Computed values

Crystal; Symmetry; Method; Remark; Result
LaGa3B4O12; R32, rhombohedral; r2SCAN; -; "cell volume (hexagonal axes, 60 atoms) 594.6 Å³; volume per atom 9.910 Å³"
AlScLu2O6; P4/mmm, tetragonal; PBE; -; "volume of the conventional unit cell 113.3 Å³; number of formula units Z 1"
NaCu11P4O16; Cm, monoclinic; r2SCANh; -; "unit-cell volume 747.5 Å³; number of atoms in the cell 64"
Sn4TlZn3Ba2; P-4m2, tetragonal; HSE06; -; unit cell volume (10 atoms) 274.8 Å³
BaSrCo4O6; C2/m; r2SCAN; -; "unit cell volume 334.5 Å³; number of formula units Z 2"
ScAg3O3; P-1, triclinic; r2SCAN; -; cell volume V (70 atoms) 1030 Å³
Zn2Ni3; R-3m, rhombohedral; r2SCAN; -; cell volume (hexagonal axes, 15 atoms) 170.4 Å³
AlHf3O; Cmcm, orthorhombic; r2SCAN+rVV10; -; "unit-cell volume 326.8 Å³; number of formula units Z 4"
Cu2Y2Mg2AsP3; Cm, monoclinic; HSE06; -; "conventional cell volume 387.7 Å³; number of atoms in the cell 20"
Al5Ni2Nb; I4/mmm, tetragonal; r2SCAN; -; "unit-cell volume (16 atoms) 220.8 Å³; volume per atom 13.80 Å³"
GaPdZr2; P4/mmm, tetragonal; SevenNet-l3i5 (machine-learned potential); doubtful: it relaxed to a cell whose proportions differ from the given one's by over 8%; "cell volume (Z = 1) 75.38 Å³; volume per atom 18.85 Å³"
HgPt2Sc2; P4mm, tetragonal; r2SCAN; -; "unit-cell volume 378.6 Å³; number of formula units Z 4"
Al2CuPtNi2Ti2; P-4m2, tetragonal; r2SCAN; -; unit cell volume (8 atoms) 107.4 Å³
Pb4GeSe3Te2; Cm, monoclinic; PET-OMAD-S (machine-learned potential); -; "unit cell volume 582.5 Å³; number of atoms in the cell 20"
TiRh; P4/mmm; AM05; -; volume of the unit cell (2 atoms) 28.78 Å³
MgZrB2O6; R-3, rhombohedral; r2SCAN+rVV10; -; "conventional cell volume (hexagonal axes) 294.0 Å³; number of atoms in the cell 30"
MgGeP2; I-42d; HSE06; -; "unit cell volume 351.2 Å³; number of atoms in the cell 16"
B2PSb; R3m; PBEsol; -; "volume of the conventional unit cell (hexagonal axes) 176.0 Å³; number of atoms in the cell 12"
Sc3AlO6; R3; r2SCAN; -; "unit cell volume (hexagonal axes) 323.7 Å³; number of atoms in the cell 30"
IrCaLi; F-43m, cubic; r2SCAN; -; "volume of the unit cell 259.1 Å³; number of atoms in the cell 12"
Ga2LiCsS4; I-4, tetragonal; PET-OMAD-S (machine-learned potential); -; "unit-cell volume (16 atoms) 393.6 Å³; volume per atom 24.60 Å³"
Zr4CaSr3O12; P-42m, tetragonal; r2SCAN; -; unit-cell volume (20 atoms) 275.4 Å³
AlInPAs; Pm, monoclinic; PET-OMat-S+D3(BJ) (machine-learned potential); -; "unit cell volume (8 atoms) 192.6 Å³; volume per atom 24.08 Å³"
Al2VTi; P4/mmm, tetragonal; PET-MAD-S 1.6 (machine-learned potential); -; conventional cell volume (Z = 1) 60.96 Å³
α-Ti; -; PET-OMat-S (machine-learned potential); -; "cell volume (2 atoms) 34.66 Å³; volume per atom 17.33 Å³"
Fe3Li2TeO8; P6_3mc, hexagonal; PBE; -; "unit cell volume 303.6 Å³; number of atoms in the cell 28"
monoclinic GaInO3; -; PBE; -; "cell volume 257.4 Å³; number of atoms in the cell 20; volume per atom 12.87 Å³"
NiMoNb4; P4/mmm, tetragonal; HSEsol; -; "conventional cell volume 94.98 Å³; number of atoms in the cell 6; volume per atom 15.83 Å³"
PbMg2SiPAs3; P1, triclinic; PBEsol; -; "unit cell volume (Z = 1) 202.8 Å³; volume per atom 25.35 Å³"
wurtzite InP; P6_3mc, hexagonal; PBEsol; -; "volume of the conventional unit cell 101.6 Å³; number of formula units Z 2"
Sc6SeS4; C2/m; r2SCAN; -; volume of the unit cell (Z = 2) 420.9 Å³
CsFeO2; P212121; r2SCAN+U; -; cell volume (Z = 4) 298.7 Å³